{"formula": "CuGa2S3Br", "sg": "Cm", "xc": "r2SCAN", "total magnetization [μB per formula unit]": 0.00}